Simulation summary

TaHSe (No. 164); rev-vdW-DF2; formation energy: -0.5 eV per atom
lithium thiogallate (LiGaS2) (No. 122); r2SCAN+rVV10; formation energy: -1.2 eV per atom
PdPtAl4 (No. 123); r2SCAN meta-GGA; formation energy: -0.8 eV per atom
C40 chromium disilicide; DFT-LDA (remark: doubtful: it includes the strain energy of another functional's geometry); formation energy: -0.5 eV per atom [experimental value: formation enthalpy -23.1 kcal/mol (298 K)]
lanthanum nickel borocarbide (LaNi2B2C) (No. 139); r2SCAN meta-GGA; formation energy: -0.5 eV per atom
C10H8Br2Cl2CuN2 (No. 14); r2SCAN+rVV10; formation energy: -0.1 eV per atom
ZrPdNiAl (No. 216); DFT (PBEsol); formation energy: -0.7 eV per atom
Be2Pb2P3Sb (No. 5); DFT (PBEsol); formation energy: 0.0 eV per atom
C15 YFe2; r2SCAN meta-GGA; formation energy: 0.0 eV per atom
MgTi2Co2 (No. 127); r2SCAN meta-GGA; formation energy: -0.1 eV per atom
Mg2Ga2TeSeBr4 (No. 160); r2SCAN+rVV10; formation energy: -1.2 eV per atom
B1 magnesium sulfide; HSE06+D3; formation energy: -1.7 eV per atom [experimental value: formation enthalpy -346 kJ/mol (298.15 K)]
Mg4In3 (No. 71); MACE-MPA-0 (machine-learned potential); formation energy: -0.1 eV per atom
C8H8NO9Pr (P-1); r2SCAN+rVV10; formation energy: -1.0 eV per atom
HfAgAuIn (No. 216); r2SCAN meta-GGA; formation energy: -0.3 eV per atom
ordered Cs0.25Li0.75I (No. 6); r2SCAN+rVV10; formation energy: -1.5 eV per atom
ScIrCoGe (No. 216); r2SCAN meta-GGA; formation energy: -0.6 eV per atom
InV4Te8 (No. 216); r2SCAN+rVV10; formation energy: -0.5 eV per atom
LiCuMgSiO4 (No. 20); HSE06 hybrid DFT; formation energy: -2.3 eV per atom
LiHfPtIn (F-43m); r2SCAN meta-GGA; formation energy: -0.8 eV per atom
BeCd3S2Te2 (No. 160); r2SCAN meta-GGA; formation energy: -0.7 eV per atom
Pd4Au3Al (I4/mmm); DFT-LDA; formation energy: -0.4 eV per atom
SrLa3SbSe4 (No. 62); r2SCAN meta-GGA; formation energy: -2.1 eV per atom
CsCu2F4 (No. 15); r2SCAN+U; formation energy: -2.0 eV per atom